{"formula": "Ag6SbPSe6", "sg": "R3", "xc": "MACE-MPA-0 (machine-learned potential)", "E_form [eV/atom]": -0.11}